Crystal, Symmetry, Method, Result, measured
orthorhombic CsPbBr3, -, AM05, incompressibility 17 GPa, bulk modulus 15.5 GPa
Ca2MgPt3, R-3m, DFT-r2SCAN, N(E_F) 0.35 per eV per atom, -
monoclinic KRbLaSbSe4, P2/m, DFT-r2SCAN, minimum optical phonon frequency ω_min at the Γ point (imaginary modes negative) -62.69 cm-1; ε_∞ (isotropic average) 6.567; directionally averaged long-wavelength refractive index 2.562, -
triclinic C8H10Br2N6Zn, P-1, r2SCAN+rVV10, E_hull 152 meV per atom; cohesive energy 4.59 eV per atom; volumetric mass density 2.20 g/cc, -